First-principles data

* SrEuNiO2Br2 in I4mm, #107: r²SCAN+U calculated derivative of the band gap with respect to ln V -0.53 eV, calculated V(∂E_g^dir/∂V) -0.39 eV, d ln μ/d ln V of the magnetic moment μ -0.01